1. rhombohedral Ca₆N₂Se₃ in R3̄c: hybrid DFT (HSE06) calculated smallest valence-to-conduction band separation at the same k-point 2.67 eV, calculated band gap including spin-orbit coupling 2.66 eV
2. rhombohedral InGaBiSb in R3m: r²SCAN+rVV10 calculated density 6.47 g/cc, E_hull (compound itself excluded from the hull) 54 meV/atom, cohesion energy 2.82 eV per atom, DOS(EF) 0.05 per eV per atom
3. trigonal V₂W₃Cr₄ in P3̄m1: DFT (r2SCAN) (remark: metallic, and in good metals electrons carry most of the heat) ratio of bulk to shear moduli (K/G) 1.72, longitudinal speed of sound 5.35 km s⁻¹, shear-wave speed cs 3.06 km s⁻¹, mean sound speed 3.40 km s⁻¹, ΘD 425 K, minimum lattice thermal conductivity 1.1 W m⁻¹ K⁻¹
4. rhombohedral Zn₃InGaO₆ in R3m, mobile holes (h⁺): HSE06+SOC maximum PF/τ at 300 K 8.1 ×10¹⁰ W/(m K² s), maximum PF/τ at 600 K 15 ×10¹⁰ W/(m K² s), maximum PF/τ at 900 K 24 ×10¹⁰ W/(m K² s)